Simulation summary

We ran r2SCAN+rVV10 on the La-Sn-Bi compound LaSnBi [#63] and found that its orbital-resolved DOS at EF for La 5d (eV⁻¹ per La atom) is 0.36, its orbital-resolved DOS at EF for La 4f (eV⁻¹ per La atom) is 0.073, its orbital-resolved DOS at EF for Sn 5s (eV⁻¹ per Sn atom) is 0.007, its orbital-resolved DOS at EF for Sn 5p (eV⁻¹ per Sn atom) is 0.21, its orbital-resolved DOS at EF for Bi 6s (eV⁻¹ per Bi atom) is 0.035 and its orbital-resolved DOS at EF for Bi 6p (eV⁻¹ per Bi atom) is 0.31.
We ran r2SCAN meta-GGA on the Sc-Zr-Fe compound Sc2ZrFe [#63] and found that its orbital-resolved DOS at EF for Sc 3d (eV⁻¹ per Sc atom) is 0.54, its orbital-resolved DOS at EF for Zr 4d (eV⁻¹ per Zr atom) is 0.95 and its orbital-resolved DOS at EF for Fe 3d (eV⁻¹ per Fe atom) is 0.35.
When the Rh-Ir-Zn compound Rh5Ir4Zn [#123] is calculated with r2SCAN meta-GGA, the orbital-resolved DOS at EF for Rh 4d (eV⁻¹ per Rh atom) is 1.05, the orbital-resolved DOS at EF for Ir 5d (eV⁻¹ per Ir atom) is 1.14 and the orbital-resolved DOS at EF for Zn 3d (eV⁻¹ per Zn atom) is 0.024.
When Ca2Pt7InP3 [I-4m2] is calculated with r2SCAN meta-GGA, the orbital-resolved DOS at EF for Ca 3d (eV⁻¹ per Ca atom) is 0.15, the orbital-resolved DOS at EF for Pt 5d (eV⁻¹ per Pt atom) is 0.31, the orbital-resolved DOS at EF for In 5s (eV⁻¹ per In atom) is 0.047, the orbital-resolved DOS at EF for In 5p (eV⁻¹ per In atom) is 0.13 and the orbital-resolved DOS at EF for P 3p (eV⁻¹ per P atom) is 0.30.
When manganese chromium sulfide (Mn3Cr3S8) [#166] is calculated with r2SCAN meta-GGA, the orbital-resolved DOS at EF for Mn 3d (eV⁻¹ per Mn atom) is 0.37, the orbital-resolved DOS at EF for Cr 3d (eV⁻¹ per Cr atom) is 0.072 and the orbital-resolved DOS at EF for S 3p (eV⁻¹ per S atom) is 0.23.
When zirconium rhodium silicide (Zr3Rh2Si4) [#12] is calculated with r2SCAN meta-GGA, the orbital-resolved DOS at EF for Zr 4d (eV⁻¹ per Zr atom) is 0.60, the orbital-resolved DOS at EF for Rh 4d (eV⁻¹ per Rh atom) is 0.43 and the orbital-resolved DOS at EF for Si 3p (eV⁻¹ per Si atom) is 0.13.
We ran r2SCAN meta-GGA on lanthanum nickel platinum germanide (La2Ni4PtGe3) [#115] and found that its orbital-resolved DOS at EF for La 5d (eV⁻¹ per La atom) is 0.60, its orbital-resolved DOS at EF for La 4f (eV⁻¹ per La atom) is 0.086, its orbital-resolved DOS at EF for Ni 3d (eV⁻¹ per Ni atom) is 0.75, its orbital-resolved DOS at EF for Pt 5d (eV⁻¹ per Pt atom) is 0.53, its orbital-resolved DOS at EF for Ge 4s (eV⁻¹ per Ge atom) is 0.046 and its orbital-resolved DOS at EF for Ge 4p (eV⁻¹ per Ge atom) is 0.51.
When Pu3ICl7 [#156] is calculated with r2SCAN+rVV10, the orbital-resolved DOS at EF for Pu 6d (eV⁻¹ per Pu atom) is 0.043, the orbital-resolved DOS at EF for Pu 5f (eV⁻¹ per Pu atom) is 2.48, the orbital-resolved DOS at EF for I 5p (eV⁻¹ per I atom) is 0.057 and the orbital-resolved DOS at EF for Cl 3p (eV⁻¹ per Cl atom) is 0.032.
When the Ti-Mo-Cu compound Ti4MoCu [#123] is calculated with r2SCAN meta-GGA, the orbital-resolved DOS at EF for Ti 3d (eV⁻¹ per Ti atom) is 1.30, the orbital-resolved DOS at EF for Mo 4d (eV⁻¹ per Mo atom) is 1.28 and the orbital-resolved DOS at EF for Cu 3d (eV⁻¹ per Cu atom) is 0.15.
We ran r2SCAN meta-GGA on the Nb-W-Mn compound Nb14WMn [#123] and found that its orbital-resolved DOS at EF for Nb 4d (eV⁻¹ per Nb atom) is 0.90, its orbital-resolved DOS at EF for W 5d (eV⁻¹ per W atom) is 0.65 and its orbital-resolved DOS at EF for Mn 3d (eV⁻¹ per Mn atom) is 0.94.
We ran r2SCAN meta-GGA on copper gold antimonide (CuAu14Sb) [#38] and found that its orbital-resolved DOS at EF for Cu 3d (eV⁻¹ per Cu atom) is 0.11, its orbital-resolved DOS at EF for Au 5d (eV⁻¹ per Au atom) is 0.10, its orbital-resolved DOS at EF for Sb 5s (eV⁻¹ per Sb atom) is 0.092 and its orbital-resolved DOS at EF for Sb 5p (eV⁻¹ per Sb atom) is 0.55.
We ran r2SCAN meta-GGA on the Mg-Ag-Au compound MgAg3Au [#63] and found that its orbital-resolved DOS at EF for Ag 4d (eV⁻¹ per Ag atom) is 0.036 and its orbital-resolved DOS at EF for Au 5d (eV⁻¹ per Au atom) is 0.046.
We ran r2SCAN meta-GGA on Y5CN4 [R-3m] and found that its orbital-resolved DOS at EF for Y 4d (eV⁻¹ per Y atom) is 0.080, its orbital-resolved DOS at EF for C 2p (eV⁻¹ per C atom) is 0.76 and its orbital-resolved DOS at EF for N 2p (eV⁻¹ per N atom) is 0.082.
We ran r2SCAN meta-GGA on Ni3Zn2Sb [P-3m1] and found that its orbital-resolved DOS at EF for Ni 3d (eV⁻¹ per Ni atom) is 0.54, its orbital-resolved DOS at EF for Zn 3d (eV⁻¹ per Zn atom) is 0.009, its orbital-resolved DOS at EF for Sb 5s (eV⁻¹ per Sb atom) is 0.049 and its orbital-resolved DOS at EF for Sb 5p (eV⁻¹ per Sb atom) is 0.39.
We ran r2SCAN meta-GGA on the Sc-Cu-Au compound Sc2CuAu3 [#99] and found that its orbital-resolved DOS at EF for Sc 3d (eV⁻¹ per Sc atom) is 0.46, its orbital-resolved DOS at EF for Cu 3d (eV⁻¹ per Cu atom) is 0.027 and its orbital-resolved DOS at EF for Au 5d (eV⁻¹ per Au atom) is 0.030.
We ran r2SCAN meta-GGA on manganese vanadium selenide (MnV3Se6) [#146] and found that its orbital-resolved DOS at EF for Mn 3d (eV⁻¹ per Mn atom) is 0.031, its orbital-resolved DOS at EF for V 3d (eV⁻¹ per V atom) is 0.37 and its orbital-resolved DOS at EF for Se 4p (eV⁻¹ per Se atom) is 0.077.
When La3AcRu [C2/m] is calculated with r2SCAN meta-GGA, the orbital-resolved DOS at EF for La 5d (eV⁻¹ per La atom) is 1.08, the orbital-resolved DOS at EF for La 4f (eV⁻¹ per La atom) is 0.079, the orbital-resolved DOS at EF for Ac 6d (eV⁻¹ per Ac atom) is 1.05, the orbital-resolved DOS at EF for Ac 5f (eV⁻¹ per Ac atom) is 0.13 and the orbital-resolved DOS at EF for Ru 4d (eV⁻¹ per Ru atom) is 0.19.
When the Ni-In compound Ni13In9 [#12] is calculated with r2SCAN meta-GGA, the orbital-resolved DOS at EF for Ni 3d (eV⁻¹ per Ni atom) is 0.60, the orbital-resolved DOS at EF for In 5s (eV⁻¹ per In atom) is 0.047 and the orbital-resolved DOS at EF for In 5p (eV⁻¹ per In atom) is 0.29.
When gold germanide (Au5Ge) [#5] is calculated with r2SCAN meta-GGA, the orbital-resolved DOS at EF for Au 5d (eV⁻¹ per Au atom) is 0.085, the orbital-resolved DOS at EF for Ge 4s (eV⁻¹ per Ge atom) is 0.065 and the orbital-resolved DOS at EF for Ge 4p (eV⁻¹ per Ge atom) is 0.42.
We ran r2SCAN meta-GGA on neodymium magnesium nickel hydride (NdMgNi4H4) [#31] and found that its orbital-resolved DOS at EF for Nd 5d (eV⁻¹ per Nd atom) is 0.20, its orbital-resolved DOS at EF for Ni 3d (eV⁻¹ per Ni atom) is 0.32 and its orbital-resolved DOS at EF for H 1s (eV⁻¹ per H atom) is 0.036.
We ran r2SCAN meta-GGA on the V-Mo-Ru compound V14MoRu [#123] and found that its orbital-resolved DOS at EF for V 3d (eV⁻¹ per V atom) is 1.26, its orbital-resolved DOS at EF for Mo 4d (eV⁻¹ per Mo atom) is 0.50 and its orbital-resolved DOS at EF for Ru 4d (eV⁻¹ per Ru atom) is 0.30.
When Sr3Ag2Zn2 [C2/m] is calculated with r2SCAN meta-GGA, the orbital-resolved DOS at EF for Sr 4d (eV⁻¹ per Sr atom) is 0.74, the orbital-resolved DOS at EF for Ag 4d (eV⁻¹ per Ag atom) is 0.024 and the orbital-resolved DOS at EF for Zn 3d (eV⁻¹ per Zn atom) is 0.006.
We ran r2SCAN meta-GGA on La2Co3Si5 [Ibam] and found that its orbital-resolved DOS at EF for La 5d (eV⁻¹ per La atom) is 0.47, its orbital-resolved DOS at EF for La 4f (eV⁻¹ per La atom) is 0.078, its orbital-resolved DOS at EF for Co 3d (eV⁻¹ per Co atom) is 0.81 and its orbital-resolved DOS at EF for Si 3p (eV⁻¹ per Si atom) is 0.25.
When Y3AuGa12 [P4/mmm] is calculated with r2SCAN meta-GGA, the orbital-resolved DOS at EF for Y 4d (eV⁻¹ per Y atom) is 0.43, the orbital-resolved DOS at EF for Au 5d (eV⁻¹ per Au atom) is 0.10, the orbital-resolved DOS at EF for Ga 4s (eV⁻¹ per Ga atom) is 0.078 and the orbital-resolved DOS at EF for Ga 4p (eV⁻¹ per Ga atom) is 0.23.
When Ag3Mo2O8 [Cmce] is calculated with r2SCAN meta-GGA, the orbital-resolved DOS at EF for Ag 4d (eV⁻¹ per Ag atom) is 0.46, the orbital-resolved DOS at EF for Mo 4d (eV⁻¹ per Mo atom) is 0.043 and the orbital-resolved DOS at EF for O 2p (eV⁻¹ per O atom) is 0.11.
We ran r2SCAN meta-GGA on the Y-Hf compound YHf5 [#189] and found that its orbital-resolved DOS at EF for Y 4d (eV⁻¹ per Y atom) is 0.36 and its orbital-resolved DOS at EF for Hf 5d (eV⁻¹ per Hf atom) is 0.65.
We ran r2SCAN meta-GGA on the Y-Cu compound YCu5 [#216] and found that its orbital-resolved DOS at EF for Y 4d (eV⁻¹ per Y atom) is 1.06 and its orbital-resolved DOS at EF for Cu 3d (eV⁻¹ per Cu atom) is 0.16.
When the Fe-Pd-Pt compound FePdPt2 [#123] is calculated with r2SCAN meta-GGA, the orbital-resolved DOS at EF for Fe 3d (eV⁻¹ per Fe atom) is 0.76, the orbital-resolved DOS at EF for Pd 4d (eV⁻¹ per Pd atom) is 0.59 and the orbital-resolved DOS at EF for Pt 5d (eV⁻¹ per Pt atom) is 0.41.
When HfNiGa2 [Cmcm] is calculated with r2SCAN meta-GGA, the orbital-resolved DOS at EF for Hf 5d (eV⁻¹ per Hf atom) is 0.80, the orbital-resolved DOS at EF for Ni 3d (eV⁻¹ per Ni atom) is 0.52, the orbital-resolved DOS at EF for Ga 4s (eV⁻¹ per Ga atom) is 0.032 and the orbital-resolved DOS at EF for Ga 4p (eV⁻¹ per Ga atom) is 0.17.
We ran r2SCAN meta-GGA on the Ca-Mg-Au-Al compound CaMgAu2Al [#119] and found that its orbital-resolved DOS at EF for Ca 3d (eV⁻¹ per Ca atom) is 0.58, its orbital-resolved DOS at EF for Au 5d (eV⁻¹ per Au atom) is 0.082 and its orbital-resolved DOS at EF for Al 3p (eV⁻¹ per Al atom) is 0.68.
We ran r2SCAN meta-GGA on Ba2Sr2Zn3Si5 [P-6m2] and found that its orbital-resolved DOS at EF for Ba 5d (eV⁻¹ per Ba atom) is 0.51, its orbital-resolved DOS at EF for Sr 4d (eV⁻¹ per Sr atom) is 0.11, its orbital-resolved DOS at EF for Zn 3d (eV⁻¹ per Zn atom) is 0.009 and its orbital-resolved DOS at EF for Si 3p (eV⁻¹ per Si atom) is 0.30.
When the Sc-Ni-Rh compound Sc2NiRh [#123] is calculated with r2SCAN meta-GGA, the orbital-resolved DOS at EF for Sc 3d (eV⁻¹ per Sc atom) is 0.40, the orbital-resolved DOS at EF for Ni 3d (eV⁻¹ per Ni atom) is 0.53 and the orbital-resolved DOS at EF for Rh 4d (eV⁻¹ per Rh atom) is 0.30.